Q: What does r2SCAN+U give for the nickel titanium oxide NiTi<sub>2</sub>O<sub>5</sub> [C2/c, #15] (at 600 K)?
A: The lattice contribution to the thermal conductivity parallel to a is 4.4 W m⁻¹ K⁻¹, the lattice thermal conductivity along the b axis is 4.3 W m⁻¹ K⁻¹ and the κ<sub>L</sub>,c is 5.0 W m⁻¹ K⁻¹.

Q: What does r2SCAN+U give for CoSbAsO<sub>6</sub> [P-31c, #163] (at 300 K)?
A: The κ<sub>ph</sub> is 12 W m⁻¹ K⁻¹, the phonon thermal conductivity of the isotopically pure crystal is 12 W m⁻¹ K⁻¹, the lattice thermal conductivity κ<sub>L</sub> for 100 nm grains is 7.2 W m⁻¹ K⁻¹, the lattice thermal diffusivity is 4.3 mm²/s, the volumetric specific heat at constant volume is 2.73 MJ/(m³ K) and the heat-capacity-weighted relative anharmonic linewidth (% of phonon frequency) is 1.1.